Calculated properties

| Crystal | Space group | Method | Result |
|---|---|---|---|
| tetragonal Ca1 Rh5 Y4 | P4/mmm, No. 123 | r²SCAN | unit-cell volume (10 atoms) 199.1 Å³ |
| RhSiSe3Cl | C2/m | r²SCAN+rVV10 | unit-cell volume 1706 Å³; number of atoms in the cell 72; volume per atom 23.70 Å³ |
| tetragonal Co1 V5 | P4/mmm, No. 123 | GGA-PBEsol | unit-cell volume 74.26 Å³; number of formula units Z 1 |
| D022 TaGa3 | - | r²SCAN | unit-cell volume (Z = 2) 124.4 Å³; volume per atom 15.55 Å³ |
| Zr4ZnCdO | P-1 | r²SCAN | unit-cell volume 258.9 Å³; number of formula units Z 2 |
| hexagonal diplatinum silicide | - | GGA-PBE | unit-cell volume (9 atoms) 133.9 Å³; volume per atom 14.88 Å³ |
| orthorhombic O5 Te1 Zn2 | Cmcm, No. 63 | r²SCAN | unit-cell volume 394.2 Å³; number of atoms in the cell 32; volume per atom 12.32 Å³ |
| rhombohedral C1 Y5 | R-3m, No. 166 | r²SCAN | unit-cell volume (hexagonal axes, 18 atoms) 510.2 Å³; volume per atom 28.35 Å³ |
| cubic Cu1 Ge1 Mn1 | F-43m, No. 216 | GGA-PBE | unit-cell volume 190.6 Å³; number of atoms in the cell 12; volume per atom 15.88 Å³ |
| CuPt-ordered In0.5Ga0.5P | - | GFN1-xTB (tight binding) | unit-cell volume (hexagonal axes) 289.4 Å³; number of atoms in the cell 12; volume per atom 24.12 Å³ |
| Nb3AuH3 | Pm-3n | r²SCAN | unit-cell volume 158.9 Å³; number of formula units Z 2; volume per atom 11.35 Å³ |
| monoclinic Mg2 N2 Zn1 | C2/m, No. 12 | HSE06 | unit-cell volume (20 atoms) 266.5 Å³ |
| rhombohedral C1 Hf1 N1 Zr1 | R3m, No. 160 | SevenNet-0 (machine-learned potential) | unit-cell volume (hexagonal axes, 12 atoms) 149.5 Å³ |
| perovskite cesium cadmium fluoride | - | SCAN | unit-cell volume (5 atoms) 89.49 Å³ |
| triclinic Ga1 Ge1 K1 S3 Se1 | P1, No. 1 | GGA-PBEsol | unit-cell volume (Z = 1) 190.6 Å³; volume per atom 27.23 Å³ |
| L12 TaRh3 | - | r²SCANh | unit-cell volume 57.16 Å³; number of atoms in the cell 4 |
| cubic cesium hexachlorogermanate | Fm-3m, No. 225 | PET-MAD-S 1.6+D3(BJ) (machine-learned potential) | unit-cell volume 1057 Å³; number of formula units Z 4 |
| monoclinic Lu1 Na1 O8 Se2 | C2/m, No. 12 | HSE06 | unit-cell volume 376.6 Å³; number of atoms in the cell 24 |
| Ba2SmInTe5 | Cmc21 | revPBE+D3 | unit-cell volume (36 atoms) 1268 Å³ |
| monoclinic C20H12N6O2 | P2_1/c, No. 14 | r²SCAN+rVV10 | unit-cell volume (Z = 2) 797.6 Å³ |
| orthorhombic Cu1 O6 Sc3 | Ibca, No. 73 | r²SCAN | unit-cell volume (80 atoms) 924.8 Å³; volume per atom 11.56 Å³ |
| orthorhombic Cs3 S4 Ta1 | Cmc2_1, No. 36 | GGA-PBE | unit-cell volume 1240 Å³; number of atoms in the cell 32 |
| cubic Ba2 O6 Sn1 Ti1 | Fm-3m, No. 225 | AM05 | unit-cell volume 540.0 Å³; number of formula units Z 4 |
| trigonal Ag1 Ga1 P2 Se6 | P-31c, No. 163 | HSE06+D3 | unit-cell volume 479.2 Å³; number of formula units Z 2 |
| LaPdZn2Si | Imm2 | PET-OMat-S (machine-learned potential) | unit-cell volume (Z = 2) 191.8 Å³ |
| monoclinic ordered Sn0.25Ge0.125Si0.625 | Pm, No. 6 | GFN1-xTB (tight binding) | unit-cell volume (8 atoms) 194.1 Å³ |
| HfTiZnGa | I-4m2 | rev-vdW-DF2 | unit-cell volume (8 atoms) 134.0 Å³ |
| tetragonal Ca1 Ga2 Pt4 | I4/mmm, No. 139 | r²SCAN | unit-cell volume (14 atoms) 234.4 Å³; volume per atom 16.74 Å³ |
| monoclinic Bi1 I3 Zn3 | Pm, No. 6 | BEEF-vdW | unit-cell volume 270.6 Å³; number of formula units Z 1 |
| orthorhombic B3 Ga1 N2 Sb2 | Pmm2, No. 25 | rVV10 | unit-cell volume (8 atoms) 127.9 Å³ |
| rhombohedral Na2 O6 Sn1 Te1 | R-3, No. 148 | PET-OMat-S+D3(BJ) (machine-learned potential) | unit-cell volume (hexagonal axes) 353.9 Å³; number of formula units Z 3 |
| antifluorite Na2Se | Fm-3m | PBE+D3 | unit-cell volume (Z = 4) 314.1 Å³; volume per atom 26.18 Å³ |